Crystal; Space group; Functional; Hole effective mass m_h* at 7° to the [101] axis [m_e]; Hole effective mass perpendicular to that direction [m_e]
Cs3KCu2P2; No. 6; r2SCAN+rVV10; 4.8; 1.2